## HfPtO4 [C2/m]
MS-PBEl results
remark: doubtful: it includes the strain energy of another functional's geometry
total-energy difference E − E_I41md: 137.4 meV atom⁻¹